First-principles data

compound  symmetry  method  result
TaSe2 (tantalum(IV) selenide)  P-6m2, no. 187  r2SCAN+rVV10  tantalum 5d density of states at the Fermi energy per eV per tantalum atom 0.99; selenium 4p density of states at the Fermi energy per eV per selenium atom 0.14
Sc4PdPt2Au  R-3m  r²SCAN  scandium 3d density of states at the Fermi energy per eV per scandium atom 0.56; palladium 4d density of states at the Fermi energy per eV per palladium atom 0.22; platinum 5d density of states at the Fermi energy per eV per platinum atom 0.18; gold 5d density of states at the Fermi energy per eV per gold atom 0.089
Sc6FeSb2  P-62m  r²SCAN  scandium 3d density of states at the Fermi energy per eV per scandium atom 0.78; iron 3d density of states at the Fermi energy per eV per iron atom 0.26; antimony 5s density of states at the Fermi energy per eV per antimony atom 0.008; antimony 5p density of states at the Fermi energy per eV per antimony atom 0.084
SmAuBi2  P4/nmm, no. 129  r2SCAN+rVV10  samarium 5d density of states at the Fermi energy per eV per samarium atom 0.30; gold 5d density of states at the Fermi energy per eV per gold atom 0.052; bismuth 6s density of states at the Fermi energy per eV per bismuth atom 0.029; bismuth 6p density of states at the Fermi energy per eV per bismuth atom 0.37
Ca5CuAg4  P4/mmm, no. 123  r²SCAN  calcium 3d density of states at the Fermi energy per eV per calcium atom 0.86; copper 3d density of states at the Fermi energy per eV per copper atom 0.060; silver 4d density of states at the Fermi energy per eV per silver atom 0.031
NiAl (nickel monoaluminide)  P213, no. 198  r²SCAN  nickel 3d density of states at the Fermi energy per eV per nickel atom 0.30; aluminum 3p density of states at the Fermi energy per eV per aluminum atom 0.18
Ca3GeN  Pm-3m  r²SCAN  calcium 3d density of states at the Fermi energy per eV per calcium atom 0.31; germanium 4s density of states at the Fermi energy per eV per germanium atom 0.007; germanium 4p density of states at the Fermi energy per eV per germanium atom 1.65; nitrogen 2p density of states at the Fermi energy per eV per nitrogen atom 0.26
Ba12Pd5Cu  C2/m, no. 12  r2SCAN+rVV10  barium 5d density of states at the Fermi energy per eV per barium atom 0.60; palladium 4d density of states at the Fermi energy per eV per palladium atom 0.032; copper 3d density of states at the Fermi energy per eV per copper atom 0.015
Ba2CePaP4  P2/m, no. 10  r2SCAN+rVV10  barium 5d density of states at the Fermi energy per eV per barium atom 0.20; cerium 5d density of states at the Fermi energy per eV per cerium atom 0.13; cerium 4f density of states at the Fermi energy per eV per cerium atom 3.05; protactinium 6d density of states at the Fermi energy per eV per protactinium atom 0.15; protactinium 5f density of states at the Fermi energy per eV per protactinium atom 0.16; phosphorus 3p density of states at the Fermi energy per eV per phosphorus atom 0.013
CsAu3Si  C2/m  r²SCAN  gold 5d density of states at the Fermi energy per eV per gold atom 0.066; silicon 3p density of states at the Fermi energy per eV per silicon atom 0.45
Hf2Zr4In3N3  C2/c, no. 15  r²SCAN  hafnium 5d density of states at the Fermi energy per eV per hafnium atom 0.52; zirconium 4d density of states at the Fermi energy per eV per zirconium atom 0.65; indium 5s density of states at the Fermi energy per eV per indium atom 0.012; indium 5p density of states at the Fermi energy per eV per indium atom 0.18; nitrogen 2p density of states at the Fermi energy per eV per nitrogen atom 0.053
ScCoIr2B2  Cmmm, no. 65  r²SCAN  scandium 3d density of states at the Fermi energy per eV per scandium atom 0.21; cobalt 3d density of states at the Fermi energy per eV per cobalt atom 0.50; iridium 5d density of states at the Fermi energy per eV per iridium atom 0.16; boron 2p density of states at the Fermi energy per eV per boron atom 0.10